{"compound": "Ca2Cu4Zn3Ga", "space_group": "P-4m2", "method": "DFT (r2SCAN)", "cell volume V (10 atoms) [Å³]": 173.4}
{"compound": "AgCu4As3S4", "space_group": "Pm", "method": "DFT-PBE", "cell volume V [Å³]": 241.4, "number of atoms in the cell": 12}
{"compound": "CsLaZnTe3", "space_group": "Cmcm", "method": "DFT (r2SCAN)", "cell volume V [Å³]": 953.3, "number of formula units Z": 4, "volume per atom [Å³]": 39.72}
{"compound": "corundum-type In2O3", "method": "DFT (LDA)", "cell volume V (hexagonal axes, 30 atoms) [Å³]": 377.8, "volume per atom [Å³]": 12.59}
{"compound": "CaZn2AlSi", "space_group": "I-4m2", "method": "DFT (r2SCAN)", "cell volume V [Å³]": 181.3, "number of atoms in the cell": 10}
{"compound": "In2BiP", "space_group": "P-4m2", "method": "hybrid DFT (HSE06)", "cell volume V (4 atoms) [Å³]": 126.0}
{"compound": "Nb4CuIn", "space_group": "I422", "method": "DFT-PBEsol", "cell volume V [Å³]": 209.0, "number of atoms in the cell": 12, "volume per atom [Å³]": 17.41}
{"compound": "CrTiNbN3", "space_group": "P-3m1", "method": "DFT-PBEsol", "cell volume V [Å³]": 113.0, "number of formula units Z": 2, "volume per atom [Å³]": 9.414}
{"compound": "PtCu5Al6", "space_group": "Cmmm", "method": "DFT (r2SCAN)", "cell volume V [Å³]": 315.4, "number of atoms in the cell": 24}
{"compound": "wurtzite CdSe", "method": "DFT-PBE", "cell volume V (4 atoms) [Å³]": 119.0}
{"compound": "Ga4TeSe3", "space_group": "P3m1", "method": "PET-OMat-S+D3(BJ) (machine-learned potential)", "cell volume V (16 atoms) [Å³]": 413.5}
{"compound": "HfZr6In", "space_group": "P-6m2", "method": "DFT-PBEsol", "cell volume V [Å³]": 175.9, "number of formula units Z": 1}
{"compound": "In5GaTe4", "space_group": "C2/m", "method": "MACE-MPA-0 (machine-learned potential)", "cell volume V [Å³]": 617.8, "number of formula units Z": 2}
{"compound": "TiAg3Te4", "space_group": "P-43m", "method": "DFT-PBEsol", "cell volume V (Z = 1) [Å³]": 248.1}
{"compound": "Cu3Al4", "space_group": "R-3m", "method": "DFT-PBEsol", "cell volume V (hexagonal axes) [Å³]": 288.3, "number of atoms in the cell": 21}
{"compound": "AlGaGe2Se2", "space_group": "P2/m", "method": "r2SCAN+D3(BJ)", "cell volume V [Å³]": 289.4, "number of formula units Z": 2}
{"compound": "MgInGaS4", "space_group": "Imma", "method": "DFT (r2SCAN)", "cell volume V [Å³]": 575.1, "number of formula units Z": 4, "volume per atom [Å³]": 20.54}
{"compound": "AgCuCdSnS4", "space_group": "I-4", "method": "hybrid DFT (HSE06)", "cell volume V (16 atoms) [Å³]": 368.8}
{"compound": "Ti2GeN", "space_group": "R-3m", "method": "hybrid DFT (HSE06)", "cell volume V (hexagonal axes, 12 atoms) [Å³]": 153.6}
{"compound": "AsTe2", "space_group": "C2/m", "method": "vdW-DF-cx", "cell volume V [Å³]": 338.9, "number of atoms in the cell": 12, "volume per atom [Å³]": 28.24}
{"compound": "Sc5TiIn2N2", "space_group": "I4/mmm", "method": "PET-OMat-S (machine-learned potential)", "cell volume V [Å³]": 347.0, "number of formula units Z": 2}
{"compound": "LiAgMn2O5", "space_group": "C2/m", "method": "r2SCAN+U", "cell volume V (Z = 4) [Å³]": 427.0, "volume per atom [Å³]": 11.86}
{"compound": "MgO2", "space_group": "Pa-3", "method": "SevenNet-0 (machine-learned potential)", "cell volume V (Z = 4) [Å³]": 117.7}
{"compound": "Lu8Hf6O23", "space_group": "P1", "method": "DFT (r2SCAN)", "cell volume V [Å³]": 475.4, "number of atoms in the cell": 37, "volume per atom [Å³]": 12.85}